compound; symmetry; system; method; result
3R-molybdenum disulfide; R3m, no. 160; 2D sheet, 2 layers; PBE+D3(BJ); cleavage energy 0.5 J/m^2
silver platinum telluride (AgPtTe₄); P3̄m1, no. 164; -; r2SCAN+rVV10; "shear modulus G 24 GPa; Young's modulus E 66 GPa"